Simulation summary

dicalcium hexaborate (P21/c), Ca vacancy (VCa), Wyckoff 4e, x = 0.03, y = 0.01, z = 0.28 by r²SCAN with HSE06 band edges → emission width at 300 K (electron capture at charge -1) 1.00 eV
gamma-orthorhombic elemental boron, Al on a lattice site (AlB), Wyckoff position 4g (0.33, 0.98, 0) by r²SCAN with HSE06 band edges → emission width at 300 K (electron capture at charge +1) 0.33 eV
KScO2 (R-3m), K vacancy (VK) by r²SCAN with HSE06 band edges (remark: further charges may be stable) → emission width at 300 K (electron capture at charge 0) 0.65 eV
BaLa2PtO5 (P4/mbm), N replacing O (NO), 8k site at (0.36, 0.86, 0.25) by r²SCAN with HSE06 band edges → emission width at 300 K (electron capture at charge 0) 0.55 eV
Ba2MgB6O12 (R-3), Si replacing B (SiB) by r²SCAN with HSE06 band edges → emission width at 300 K (hole capture at charge -1) 0.95 eV
scandium sesquiselenide (Fddd), Co replacing Sc (CoSc), Wyckoff position 16g (0.12, 0.12, 0.04) by r²SCAN with HSE06 band edges → emission width at 300 K (hole capture at charge -2) 0.35 eV
wurtzite zinc telluride, Zn interstitial (Zn_i) by r²SCAN+rVV10 with HSE06 band edges → emission width at 300 K (electron capture at charge +1) 0.22 eV
beta-tellurium(IV) oxide (Pbca), Cl replacing O (ClO), 8c (0.21, 0.08, 0.67) by r²SCAN+rVV10 with HSE06 band edges → emission width at 300 K (hole capture at charge -1) 0.53 eV
BaZn2Si2O7 (Cmcm), Al replacing Si (AlSi) by r²SCAN with HSE06 band edges (remark: further charges may be stable) → emission width at 300 K (electron capture at charge 0) 0.69 eV
Ba2CaTeO6 (Fm-3m), F on O's site by r²SCAN with HSE06 band edges → emission width at 300 K (hole capture at charge -1) 0.76 eV
monoclinic zirconium oxide, Ge replacing Zr (GeZr) by r²SCAN with HSE06 band edges (remark: further charges may be stable) → emission width at 300 K (hole capture at charge -2) 0.63 eV
3R-molybdenum(IV) sulfide (R3m), F replacing S (FS), 3a (0, 0, 0.42) by DD-RSH-CAM → emission width at 300 K (electron capture at charge +1) 0.30 eV
Ba2WO5 (Pnma), O vacancy (VO), 4a (0, 0, 0) by DD-RSH-CAM (remark: further charges may be stable) → emission width at 300 K (hole capture at charge +1) 0.78 eV
B1 strontium monotelluride, Te interstitial (Te_i) by r²SCAN+rVV10 with HSE06 band edges → emission width at 300 K (electron capture at charge +1) 0.28 eV
TiSnO3 (P21/m), vanadium replacing Ti by r²SCAN+rVV10 with HSE06 band edges (remark: further charges may be stable) → emission width at 300 K (hole capture at charge -1) 0.62 eV
gallium mononitride, K replacing Ga (KGa) by DD-RSH-CAM → emission width at 300 K (electron capture at charge 0) 0.53 eV
Ca2GeSiN4 (I-4), Sb replacing Ge (SbGe) by r²SCAN with HSE06 band edges (remark: further charges may be stable) → emission width at 300 K (hole capture at charge -1) 0.60 eV
KSc2F7 (Cmmm), Zr replacing Sc (ZrSc) by r²SCAN with HSE06 band edges → emission width at 300 K (hole capture at charge 0) 0.69 eV
ordered Ga0.5Al1.5O3 (P-1), Al vacancy (VAl), 2i position, fractional coordinates 0.32, 0.08, 0.68 by HSE06 hybrid DFT (remark: further charges may be stable) → emission width at 300 K (electron capture at charge -2) 0.78 eV
tetragonal PbTiO3 (P4mm), O vacancy, site 1b at 0.5 0.5 0.84 by DD-RSH-CAM (remark: further charges may be stable) → emission width at 300 K (hole capture at charge +1) 0.79 eV
hafnon (hafnium(IV) silicate), O vacancy (VO) by DD-RSH-CAM → emission width at 300 K (electron capture at charge +1) 0.82 eV
Mg2CdO3 (P-3m1), Li replacing Mg (LiMg) by r²SCAN with HSE06 band edges (remark: further charges may be stable) → emission width at 300 K (electron capture at charge 0) 0.64 eV
orthorhombic lutetium molybdate, Lu interstitial (Lu_i) by r²SCAN with HSE06 band edges → emission width at 300 K (hole capture at charge +2) 0.77 eV
Cu2SiSeS2 (Imm2), vanadium replacing Cu by r²SCAN with HSE06 band edges (remark: further charges may be stable) → emission width at 300 K (electron capture at charge +2) 0.24 eV
SrZr4(PO4)6 (R-3), Sr interstitial (Sr_i) by r²SCAN with HSE06 band edges (remark: further charges may be stable) → emission width at 300 K (hole capture at charge +1) 0.58 eV
Na2Ba2UO2S4 (P-1), H interstitial (H_i) by r²SCAN with HSE06 band edges → emission width at 300 K (hole capture at charge 0) 0.46 eV
ordered CdTe0.75Se0.25 (Pmm2), Se-on-Cd antisite defect (SeCd), 1a (0, 0, 0) by r²SCAN+rVV10 with HSE06 band edges (remark: further charges may be stable) → emission width at 300 K (electron capture at charge +1) 0.39 eV
lanthanum fluoroselenide (P63/mmc), Zr replacing La (ZrLa) by r²SCAN with HSE06 band edges (remark: further charges may be stable) → emission width at 300 K (hole capture at charge 0) 0.43 eV
3R-WS2 (R3m), S vacancy, site 3a at 0 0 0.42 by r²SCAN+rVV10 with HSE06 band edges → emission width at 300 K (hole capture at charge -1) 0.17 eV
Na4MgTeO6 (C2), O vacancy (VO), 4c (0.23, 0.48, 0.3) by r²SCAN with HSE06 band edges (remark: further charges may be stable) → emission width at 300 K (hole capture at charge 0) 0.69 eV
Sr3ZnPtO6 (R-3c), Pt vacancy by r²SCAN with HSE06 band edges (remark: further charges may be stable) → emission width at 300 K (electron capture at charge -3) 0.62 eV
matlockite-type strontium fluoride chloride (P4/nmm), Cl interstitial (Cl_i) by r²SCAN with HSE06 band edges (remark: further charges may be stable) → emission width at 300 K (electron capture at charge 0) 0.90 eV